Computed values

crystal, symmetry, case, theory, electronic heat capacity coefficient γ [mJ/(mol K²)]
rhombohedral PdPt2Sb2, R-3m, -, PBEsol+DMFT, 4.340
cubic ScTiIrNi, F-43m, "(110) facet, t_film = 4.4 Å", PBEsol+DMFT, 11.036
tetragonal NbCoGa2, P4/mmm, -3% axial strain along [100] at fixed cross-section, PBEsol+DMFT, 10.096
tetragonal Sc3CoIn2, P4/mmm, ε_biax = -1.2% in the (110) plane, PBEsol+DMFT, 15.396
tetragonal Cr2N, P42/mnm, -, PBEsol+DMFT, 14.679
Ni5Al, Pmmn, -, PBEsol+DMFT, 38.370
La2NiSb, Pnma, +1% uniaxial strain along [001], PBEsol+DMFT, 9.680
hexagonal CrRu3, P63/mmc, "(0001) facet, t_film = 4.2 Å", PBEsol+DMFT, 18.428
tetragonal MnCu4S5, I-4, ε_biax = +1% in the (001) plane, PBEsol+DMFT, 23.36
cubic RhO2, Pa-3, "(110) facet, t_film = 5.1 Å", PBEsol+DMFT, 2.142
FeSn4, I4/mmm, -, PBEsol+DMFT, 13.470
orthorhombic SrCo2GeN, Cmcm, -, PBEsol+DMFT, 8.935